First-principles data

crystal  space group  case  functional  remark  result
rhombohedral Hf₂AgZn₁₆  #160  -  r2SCAN meta-GGA  -  density of states at the Fermi level 0.21 per eV per atom
monoclinic Tl₃Pr₂TbS₆  #12  -  r²SCAN+rVV10  -  out-of-plane hole effective mass (⊥ ab) 0.22 mₑ; mh* (∥ a) 0.51 mₑ; hole effective mass along the b axis 0.51 mₑ
tetragonal CuIn₂AsSe₂  #119  -  Boltzmann equation in r²SCAN+rVV10  -  relative coherence contribution to the lattice thermal conductivity at 300 K (BTE, r2SCAN) 1.45 %; average phonon broadening relative to mode frequency at 300 K from the BTE with the r2SCAN functional 2.73 %
orthorhombic Cs₂UO₂(P₂O₇)  #59  Ba incorporated on the Cs sublattice (BaCs), site 4e at 0.25 0.07 0.48  r²SCAN with HSE06 band edges  further charges may be stable  (+/0) CTL above the VBM 2.93 eV; donor ionization energy (+/0) 1.42 eV
tetragonal LaCu₂GaAl  #129  -  r2SCAN meta-GGA  -  gallium 4s occupation number per atom 1.2; DOS-weighted average of E − EF over occupied Ga 4s states -6.19 eV; gallium 4p occupation number per atom 2.3; DOS-weighted average of E − EF over occupied Ga 4p states -2.76 eV; aluminum 3p occupation number per atom 2.5; DOS-weighted average of E − EF over occupied Al 3p states -2.23 eV
tetragonal Sr₂CoMnO₆  #139  -  r²SCAN+U  -  average volume of strontium atoms by Bader partitioning 15.1 Å³; average volume of cobalt atoms by Bader partitioning 7.0 Å³; average volume of manganese atoms by Bader partitioning 6.6 Å³; average volume of oxygen atoms by Bader partitioning 11.7 Å³
Fd-3m Si(100) on P4/nmm LiOH(001)  -  -  r²SCAN+rVV10 with HSE06 band edges  -  barrier height for holes going from Si to LiOH 1.49 eV; barrier height for electrons going from LiOH to Si -3.58 eV
Ag2Ta4O11  R-3c  Sr on Ag's site  r²SCAN with HSE06 band edges  further charges may be stable  (+/0) CTL above the VBM 4.13 eV; donor ionization energy (+/0) 0.00 eV
triclinic Ir₃Cu₄Al₃  #2  Zn incorporated on the Cu sublattice (ZnCu) (next to 4 Al, 4 Cu and 3 Ir), 1 in 12  DFT (PBEsol)  -  DOS within ~0.4 eV of EF 0.482 states/eV per atom
tetragonal VOsPt₂  #123  -  r²SCAN+rVV10  -  total magnetic moment per atom 0.13 μ_B/atom
cubic AuAg₇  #225  Pt incorporated on the Ag sublattice (PtAg) (next to 12 Ag), 1 in 28  DFT-LDA  doubtful: it includes the strain energy of another functional's geometry  energy of substitution -0.03 eV
orthorhombic Ca₂Au₄ZnGaIn₂  #21  on the lattice of Ba2Au4ZnGaIn2  DFT (PBEsol)  -  lowest ω_opt(Γ) (< 0 if imaginary) 27.23 cm-1
monoclinic Cs₂Ta₃Cl₉  #12  -  r²SCAN+rVV10  -  E_hull 0.0 meV/atom; atomization energy per atom 4.57 eV/atom; theoretical density 4.85 g/cm³; ΔHf (incl. SOC) -1.825 eV/atom
GeSi2O6  C2/c  interstitial H  HSE06 hybrid DFT  -  (+/-) CTL above the VBM 4.60 eV; (+/-) CTL below the CBM 2.03 eV
RuSi7  R-3  -  HSE06 hybrid DFT  -  theoretical direct gap Eg^dir 0.99 eV
monoclinic LiCa₃Si₂N₅  #15  -  r2SCAN meta-GGA  -  formation enthalpy -1.33 eV/atom